DFT results

| Compound | Space group | Functional | ρλ along the worst axis [×10⁻¹⁶ Ω m²] |
|---|---|---|---|
| Ni$_3$Si$_2$ | Fdd2 | DFT-r2SCAN | 29.2 |